compound	space group	functional	hole polaron binding energy (Fröhlich model) [meV]	electron polaron binding energy (Fröhlich model) [meV]
orthorhombic Y2HfS5	Pnma	r²SCAN	40	43
orthorhombic Sc2TiO5	Cmc2_1	r²SCAN	264	390
Hf2ON2	I4/mmm	r²SCAN	121	90
tetragonal Pr2Be2GeO7	P-42_1m	r²SCAN	372	134
orthorhombic Sc2O2BrCl	Pmm2	r²SCAN	225	226